Computed values

At the r2SCAN + SOC level, free holes in Ca2MgAl2Si3O12 (P1, #1) (remark: The holes are so heavy that they may hop rather than move in bands, which the calculation assumes) shows a peak thermoelectric power factor per relaxation time at room temperature of 9.1 ×10¹⁰ W/(m K² s), a peak thermoelectric power factor per relaxation time at 600 K of 9.4 ×10¹⁰ W/(m K² s) and a peak thermoelectric power factor per relaxation time at 900 K of 9.6 ×10¹⁰ W/(m K² s). At the DFT (r2SCAN) level, DyCrB4 (Pbam) shows a net magnetic moment excluding 4f moments of 0.00 μB per formula unit. At the AFQMC on cohesion (with the RPA's size correction) level, defect zincblende Si3P4 shows a cohesive energy from auxiliary-field quantum Monte Carlo of 4.17 eV atom⁻¹ and a proportion of the cohesion energy arising from correlation effects of 49.6 %. According to DFT (r2SCAN), Tl3Pu2TiS6 (C2/m, #12) has a convex hull distance ΔE_hull of 40 meV atom⁻¹, a cohesive energy per atom of 4.32 eV atom⁻¹, a density of 7.30 g/cc and a ΔH_f (incl. SOC) of -1.347 eV atom⁻¹. According to DFT (r2SCAN), Hf4Ge3Sn (Cmm2) has an atomic volume of 20 A^3/atom. According to PET-OMAD-S (machine-learned potential), a Hf2Ge(101) slab (I4/mcm, #140) (10.2 Å slab) has a γ_surf of 2.0 J m-2. According to r2SCAN+rVV10, BaAgCmTe3 (Cmcm, #63) has a formation energy from the elements of -1.4 eV atom⁻¹. According to DFT (r2SCAN), C15 ZrCo2 has an unscreened plasma frequency of 3.21 eV, a root mean square (RMS) electron velocity on the Fermi surface of 2.99 ×10⁵ m/s, a ρ_0 × λ of 15.6 ×10⁻¹⁶ Ω m² and a degree of transport spin polarisation of 50 %.